Computed values

NdLuSc2O6 (Pmc21) / r2SCAN / Debye mean of the sound speeds 3.96 km/s / highest sound speed in any direction 6.99 km/s / lowest sound speed in any direction 3.31 km/s / acoustic impedance of a polycrystal 44.2 MRayl / least lattice thermal conductivity at 300 K by Cahill's model 1.18 W/(m K)
CuV2O6 (P-1) / r²SCAN+U / Debye mean of the sound speeds 2.70 km/s / highest sound speed in any direction 7.55 km/s / lowest sound speed in any direction 1.29 km/s / acoustic impedance of a polycrystal 17.5 MRayl / least lattice thermal conductivity at 300 K by Cahill's model 0.93 W/(m K)